Computed values

crystal	space group	case	functional	remark	result
Fe5Ge	Cmmm	-	r²SCAN	-	lowest optical phonon at the zone centre (negative if imaginary) 109.6 cm⁻¹
Cu3AgRu2	Amm2, #38	pressurized to 1.5 GPa	PET-OMat-S (machine-learned potential)	-	lowest optical phonon at the zone centre (negative if imaginary) 54.58 cm⁻¹
Au2CaSi2	I4/mmm, #139	at the lattice parameters of CaAu2Ge2	r²SCAN	doubtful	lowest optical phonon at the zone centre (negative if imaginary) 20.67 cm⁻¹
GaBrI2	C2/m	at 1.5 GPa	PET-OMAD-S+D3(BJ) (machine-learned potential)	-	lowest optical phonon at the zone centre (negative if imaginary) 22.86 cm⁻¹
Mg4HgCdS6	P3m1, #156	-	PBEsol	-	lowest optical phonon at the zone centre (negative if imaginary) 26.33 cm⁻¹
SnZnAg2STe3	Cm, #8	-	PBEsol	-	lowest optical phonon at the zone centre (negative if imaginary) 31.89 cm⁻¹; reflectance at 589 nm 29.22 %; refractive index at 589 nm 3.144; extinction coefficient at 589 nm 0.772; refractive index at 193 nm 1.461; extinction coefficient at 193 nm 2.082
AuFeSr2P2	P-6m2, #187	-	r²SCAN	not the ground state; doubtful	lowest optical phonon at the zone centre (negative if imaginary) 73.10 cm⁻¹
Lu2C3N6	R-3c, #167	-	HSE06	-	lowest optical phonon at the zone centre (negative if imaginary) 55.68 cm⁻¹
GaAgSe2	R-3m, #166	at the lattice parameters of AgInSe2	MACE-MPA-0 (machine-learned potential)	-	lowest optical phonon at the zone centre (negative if imaginary) -26.22 cm⁻¹
Hf3B4	Immm, #71	-	r²SCAN	-	lowest optical phonon at the zone centre (negative if imaginary) 148.6 cm⁻¹
HOF	P2_12_12_1, #19	-	HSE06+D3	-	lowest optical phonon at the zone centre (negative if imaginary) 63.64 cm⁻¹
HfPbSi2O8	I-4m2	-	PET-OMat-S (machine-learned potential)	-	lowest optical phonon at the zone centre (negative if imaginary) 125.5 cm⁻¹; mean lattice thermal conductivity at 300 K 9.224 W/(m K); lattice thermal conductivity across the c axis at 300 K 8.424 W/(m K); lattice thermal conductivity along the c axis at 300 K 10.82 W/(m K); mean lattice thermal conductivity at 300 K with a single isotope of each element 9.257 W/(m K)
YSm2Mg	P4mm, #99	-	PET-OMat-S (machine-learned potential)	-	lowest optical phonon at the zone centre (negative if imaginary) 75.00 cm⁻¹
Na3KO2	P-4m2, #115	-	PET-OMat-S (machine-learned potential)	-	lowest optical phonon at the zone centre (negative if imaginary) 46.72 cm⁻¹
CsN3	R-3m, #166	-	PET-OMat-S (machine-learned potential)	-	lowest optical phonon at the zone centre (negative if imaginary) 85.89 cm⁻¹
rhombohedral Bi2Se3	-	-4.5% [0001] uniaxial strain	r2SCAN+D3(BJ)	-	lowest optical phonon at the zone centre (negative if imaginary) 42.57 cm⁻¹
V5Ti	C2/m, #12	-	HSE06	doubtful: it relaxed to a cell whose proportions differ from the given one's by over 8%	lowest optical phonon at the zone centre (negative if imaginary) 105.8 cm⁻¹
SnHgAg2S4	I-42m, #121	+0.5% [001] uniaxial strain	PBEsol	-	lowest optical phonon at the zone centre (negative if imaginary) 27.39 cm⁻¹
Ca4LiB3N6	Im-3m, #229	-	SevenNet-0 (machine-learned potential)	-	lowest optical phonon at the zone centre (negative if imaginary) 110.0 cm⁻¹
Al5CuIr4	P4/mmm, #123	-	PET-MAD-S 1.6 (machine-learned potential)	-	lowest optical phonon at the zone centre (negative if imaginary) 61.74 cm⁻¹
AuIrS2	R-3m	-	PBEsol	-	lowest optical phonon at the zone centre (negative if imaginary) 76.82 cm⁻¹
GaInB2N4	Amm2, #38	+3.6% [010] uniaxial strain	r2SCAN+D3(BJ)-ATM	-	lowest optical phonon at the zone centre (negative if imaginary) -259.4 cm⁻¹; mean electronic relative permittivity 5.927; long-wavelength refractive index (mean over directions) 2.434
Ca2Si3	Immm	-	PBEsol	-	lowest optical phonon at the zone centre (negative if imaginary) 141.0 cm⁻¹; electron-phonon coupling constant λ 0.692; electrons' mean free path at 300 K 5.121 nm
Zr2S3Te	P3m1, #156	at the lattice parameters of Sn2S3Te	rVV10	-	lowest optical phonon at the zone centre (negative if imaginary) 19.90 cm⁻¹